| Formula | Space group | Theory | Result |
|---|---|---|---|
| Y2Pd | Pnma, no. 62 | DFT-r2SCAN | E above hull 5 meV/atom; cohesive energy per atom 4.74 eV/atom; DOS at the Fermi level 1.07 per eV per atom; band value of the electronic specific heat coefficient 7.56 mJ/(mol K²); crystallographic density D_x 6.16 g cm⁻³ |
| Ca2Pd4ZnSi3 | P-4m2, no. 115 | DFT-r2SCAN | E above hull 24 meV/atom; cohesive energy per atom 4.36 eV/atom; DOS at the Fermi level 0.46 per eV per atom; band value of the electronic specific heat coefficient 10.9 mJ/(mol K²); crystallographic density D_x 6.14 g cm⁻³ |
| CaRu2Sb2 | I4/mmm, no. 139 | DFT-r2SCAN | E above hull 80 meV/atom; cohesive energy per atom 4.40 eV/atom; DOS at the Fermi level 0.32 per eV per atom; band value of the electronic specific heat coefficient 3.80 mJ/(mol K²); crystallographic density D_x 7.43 g cm⁻³; formation energy with SOC -0.446 eV/atom |
| Fr2Rh3O4 | Fmmm | DFT-r2SCAN | E above hull 0.0 meV/atom; DOS at the Fermi level 0.25 per eV per atom; band value of the electronic specific heat coefficient 5.31 mJ/(mol K²); crystallographic density D_x 6.83 g cm⁻³; formation energy with SOC -1.008 eV/atom |